compound  symmetry  case  functional  remark  result  lab value
C22H26O6S  Amm2  -  r2SCAN+rVV10  -  density ρ 1.31 g/cm3  -
amorphous Nb0.55Hf0.45O2.275  -  -  r2SCAN+rVV10  a learned potential made the glass  density ρ 6.23 g/cm3  -
amorphous Si0.59La0.22Sr0.19O1.7  -  -  a learned potential  -  density ρ 3.715 g/cm3; atomic density 66.439 atoms/nm³; average cation CN 5.232  -
amorphous Sb54Se46  -  -  r2SCAN+rVV10  a learned potential made the glass  density ρ 5.579 g/cm3; Young's modulus of elasticity 25.071 GPa; mean coordination number (MCN) 2.777; average bond length d_avg 2.735 Å; formation energy -0.102 eV atom⁻¹  -
amorphous Hf48Al36Si16 oxynitride with 11% N  -  -  r2SCAN+rVV10  a learned potential made the glass  density ρ 6.484 g/cm3; Young's modulus of elasticity 149.192 GPa; mean coordination of the cations 5.267; average bond length d_avg 1.968 Å; formation energy -3.180 eV atom⁻¹  -
amorphous Ca13Cu16Ni61Ti10  -  -  r2SCAN  a learned potential made the glass  density ρ 6.747 g/cm3; formation energy -0.056 eV atom⁻¹  -
Sc4As3S  Cmmm  -  r2SCAN  -  density ρ 4.57 g/cm3; formation energy with respect to competing phases 3 meV per atom; energy of cohesion 5.20 eV atom⁻¹; DOS at the Fermi level 0.23 per eV per atom  -
amorphous La40Si36Al24 oxide  -  -  a learned potential  -  density ρ 4.264 g/cm3; atomic density 69.489 atoms/nm³; average cation CN 5.337  -
Ba2Ag2Pd2Sb3  I-4m2  -  r2SCAN  -  density ρ 7.193 g/cm3; nearest-neighbor distance averaged over all atoms 2.920 Å; cell parameter a 4.703 Å; lattice constant c 22.30 Å; mean distance d_avg of the 3 nearest atoms from the Ag site 2.720 Å  -
Sc3WO6  Ibca  -  r2SCAN+U  -  density ρ 5.71 g/cm3  -
Sm5Ir2Tl  I4/mcm  -  r2SCAN  -  density ρ 10.32 g/cm3; formation energy with respect to competing phases -1 meV per atom; DOS at the Fermi level 1.03 per eV per atom  -
amorphous As34Se35.2Si11Te19.8  -  -  a learned potential  -  density ρ 4.225 g/cm3; atomic density 31.169 atoms/nm³; average CN 2.585  -
NdZn11  I41/amd  -  r2SCAN  -  density ρ 7.71 g/cm3; formation energy with respect to competing phases -5 meV per atom; DOS at the Fermi level 0.22 per eV per atom  -
In3AlP3Sb  R3m  -  r2SCAN  -  density ρ 4.583 g/cm3; nearest-neighbor distance averaged over all atoms 2.555 Å; cell parameter a 4.203 Å; lattice constant c 41.64 Å; mean distance d_avg of the 4 nearest atoms from the P site 2.552 Å  -
amorphous Ga10Ge16Te74  -  -  a learned potential  -  density ρ 5.351 g/cm3; atomic density 28.512 atoms/nm³; average CN 2.704  -
amorphous B26Fe68Ta6  -  -  r2SCAN  a learned potential made the glass  density ρ 8.18 g/cm3  -
MgZnZr2P4O16  C2/m  -  r2SCAN  -  density ρ 3.790 g/cm3; nearest-neighbor distance averaged over all atoms 1.603 Å; cell parameter a 15.19 Å; length of lattice vector b 5.336 Å; lattice constant c 8.031 Å; conventional unit-cell parameter β 118.6 degrees  -
Na2MgSiS4  Pc  -  r2SCAN+rVV10  -  density ρ 2.18 g/cm3; formation energy with respect to competing phases 37 meV per atom; energy of cohesion 3.93 eV atom⁻¹  -
Ti4CoBi2  I4/mcm  -  r2SCAN  -  density ρ 8.18 g/cm3; formation energy with respect to competing phases -31 meV per atom; energy of cohesion 4.33 eV atom⁻¹; DOS at the Fermi level 0.53 per eV per atom  -
ordered Cs0.5Rb0.5Br  P4/mmm  -  r2SCAN  -  density ρ 4.147 g/cm3; nearest-neighbor distance averaged over all atoms 3.638 Å; cell parameter a 4.226 Å; lattice constant c 8.481 Å; mean distance d_avg of the 14 nearest atoms from the Br site 3.907 Å  -
Au4TiCu  C2/m  2 + 2 superlattice  PBEsol  -  density ρ 15.71 g/cm3; nearest-neighbor distance averaged over all atoms 2.743 Å; cell parameter a 12.39 Å; length of lattice vector b 3.767 Å; conventional unit-cell parameter β 91.86 degrees; mean interatomic distance between copper and its 12 nearest neighbouring atoms 2.802 Å  -
amorphous Si40As20Se40  -  -  r2SCAN+rVV10  a learned potential made the glass  density ρ 3.475 g/cm3; Young's modulus of elasticity 29.479 GPa; mean coordination number (MCN) 3.007; average bond length d_avg 2.347 Å; formation energy -0.181 eV atom⁻¹  -
ordered Sn1.25Ge0.75Pb  P3m1  -  r2SCAN  -  density ρ 6.700 g/cm3; nearest-neighbor distance averaged over all atoms 2.770 Å; cell parameter a 4.522 Å; lattice constant c 22.95 Å; mean distance d_avg of the 4 nearest atoms from the Pb site 2.899 Å  -
amorphous Ge20Sb22Se58  -  -  r2SCAN+rVV10  a learned potential made the glass  density ρ 4.828 g/cm3; Young's modulus of elasticity 19.212 GPa; mean coordination number (MCN) 2.667; average bond length d_avg 2.527 Å; formation energy -0.172 eV atom⁻¹  -
Pt3B2  R-3c  -  r2SCAN  -  density ρ 16.41 g/cm3; energy of cohesion 6.13 eV atom⁻¹; DOS at the Fermi level 0.129 per eV per atom  -
γ-Nb4N3  -  -  PBEsol  -  density ρ 8.41 g/cm3; formation energy with respect to competing phases 48 meV per atom; DOS at the Fermi level 0.40 per eV per atom  NbN0.75 (alloy, γ, I4/mmm): density 8.32 g/cm³ (pycnometric)
amorphous Sn0.51Ge0.29W0.2O2.2  -  -  r2SCAN+rVV10  a learned potential made the glass  density ρ 5.78 g/cm3  -
Sr4Ni3O9  P321  -  r2SCAN+U  -  density ρ 5.55 g/cm3; formation energy with respect to competing phases -5 meV per atom  -
Au4MoO4  P-42m  -  r2SCAN  -  density ρ 11.00 g/cm3; formation energy with respect to competing phases 192 meV per atom; energy of cohesion 4.16 eV atom⁻¹; DOS at the Fermi level 0.21 per eV per atom  -
Ti6RuGa2  P-62m  -  r2SCAN  -  density ρ 5.978 g/cm3; nearest-neighbor distance averaged over all atoms 2.639 Å; cell parameter a 7.418 Å; lattice constant c 3.076 Å; mean distance d_avg of the 6 nearest atoms from the Ru site 2.505 Å  -
Cs6HoS4  P63mc  -  r2SCAN+rVV10  4f levels left out  density ρ 4.06 g/cm3  -
Ba3Cu3Si2  Cmcm  -  rev-vdW-DF2  -  density ρ 5.19 g/cm3; formation energy with respect to competing phases 61 meV per atom; DOS at the Fermi level 0.67 per eV per atom  -